DFT results

Within r²SCAN+rVV10, the potassium sodium chloride KNaCl2 [Pmmn, orthorhombic] is found to have a unit cell volume of 626.9 Å³ and a number of formula units Z of 6. Within GGA-PBEsol, intermetallic Co4Ni [C2/m, monoclinic] is found to have a unit cell volume of 103.6 Å³, a number of formula units Z of 2 and a volume per atom of 10.36 Å³. the lutetium gallium aluminum oxide Lu2GaAlO6 [Cm, monoclinic] was studied in GGA-PBEsol, where its conventional cell volume equals 233.2 Å³ and its number of formula units Z equals 2. the cesium silver copper telluride Cs2AgCuTe2 [Amm2, orthorhombic] was studied in GGA-PBEsol, where its unit cell volume (Z = 2) equals 412.5 Å³. Within EAM (force field), intermetallic Ti3Ag3Pt2 [R-3m, rhombohedral] is found to have a cell volume V (hexagonal axes) of 396.4 Å³, a number of atoms in the cell of 24 and a volume per atom of 16.51 Å³. Within HSE, Zn3Be8InTe12 [P1] is found to have a cell volume of 1198 Å³ and a number of atoms in the cell of 48. LBO (LiB3O5) [Pna21] was studied in AM05, where its unit cell volume equals 326.9 Å³ and its number of atoms in the cell equals 36. the bismuth magnesium oxide BiMg2O4 [Fd-3m, cubic] was studied in r²SCAN, where its unit cell volume (Z = 8) equals 689.9 Å³. paramontroseite vanadium dioxide was studied in BEEF-vdW, where its unit cell volume (12 atoms) equals 132.2 Å³. MgO (magnesium oxide) [P4_2/mnm, tetragonal] was studied in GGA-PBE, where its volume of the conventional unit cell (8 atoms) equals 101.6 Å³ and its volume per atom equals 12.71 Å³. Within GGA-PBEsol, SbAsAg2Se4 [P2/m, monoclinic] is found to have a unit cell volume (8 atoms) of 173.5 Å³. intermetallic MgScCu2 [Immm, orthorhombic] was studied in PET-OMat-S (machine-learned potential), where its volume of the conventional unit cell (Z = 2) equals 130.3 Å³. the titanium molybdenum carbide TiMoC2 [R-3m, rhombohedral] was studied in PET-MAD-S 1.6 (machine-learned potential), where its conventional cell volume (hexagonal axes) equals 122.4 Å³ and its number of formula units Z equals 3. the rubidium lead chloride RbPb2Cl5 [P2_1/c, monoclinic] was studied in BEEF-vdW, where its volume of the unit cell equals 1007 Å³ and its number of atoms in the cell equals 32. Within HSE, CsZnAs [C2/m] is found to have a volume of the unit cell of 406.5 Å³ and a number of formula units Z of 4. Within r²SCAN+rVV10, La2CuTe4 [P21] is found to have a unit cell volume of 422.8 Å³ and a number of formula units Z of 2. the barium oxide Ba2O [P4/nmm, tetragonal] was studied in r²SCAN, where its cell volume V (6 atoms) equals 250.4 Å³ and its volume per atom equals 41.73 Å³. the platinum aluminum germanide PtAlGe [F-43m, cubic] was studied in GGA-PBEsol, where its unit cell volume equals 207.5 Å³ and its number of atoms in the cell equals 12. Within TPSS, Sn [Ia-3] is found to have a unit cell volume of 517.8 Å³ and a number of atoms in the cell of 16. Within HSE, Nb3Mo2WRu3Ni3 [P-1] is found to have a cell volume V (12 atoms) of 169.1 Å³ and a volume per atom of 14.09 Å³. Within r²SCAN, CoAuO2 [P63/mmc] is found to have a unit cell volume of 87.60 Å³ and a number of atoms in the cell of 8. CdAg2SiO4 [I-4, tetragonal] was studied in r²SCAN, where its unit cell volume equals 212.6 Å³, its number of formula units Z equals 2 and its volume per atom equals 13.29 Å³. C11b AlCr2 was studied in GGA-PBE, where its unit-cell volume equals 76.74 Å³ and its number of formula units Z equals 2. diamond-cubic germanium was studied in r²SCAN, where its volume of the conventional unit cell equals 183.2 Å³ and its number of atoms in the cell equals 8. Within r²SCAN, the lanthanum indium nitride La7In3N2 [Cmmm, orthorhombic] is found to have a conventional cell volume of 663.1 Å³ and a number of formula units Z of 2. KF (potassium fluoride) [Fm-3m, cubic] was studied in BEEF-vdW, where its unit cell volume equals 165.8 Å³ and its number of atoms in the cell equals 8. Mn4Sb2AsP [P-3m1, trigonal] was studied in SevenNet-0 (machine-learned potential), where its unit cell volume equals 129.4 Å³ and its number of formula units Z equals 1. the calcium magnesium nickel oxide CaMg7Ni2O10 [C2/m, monoclinic] was studied in r²SCAN+U+rVV10, where its volume of the conventional unit cell (Z = 4) equals 770.4 Å³ and its volume per atom equals 9.630 Å³. La4AsP2Se [P2/m] was studied in HSE, where its unit cell volume (8 atoms) equals 225.0 Å³. Within r²SCAN+rVV10, Ru3Ti3P2S [P-6, hexagonal] is found to have a conventional cell volume (Z = 1) of 121.5 Å³ and a volume per atom of 13.50 Å³. Ba4N2HI [R-3m] was studied in vdW-DF3-opt2, where its unit-cell volume (hexagonal axes) equals 658.1 Å³ and its number of formula units Z equals 3. Within LDA, Ga5Al3S8 [P3m1] is found to have a volume of the conventional unit cell of 333.0 Å³ and a number of atoms in the cell of 16.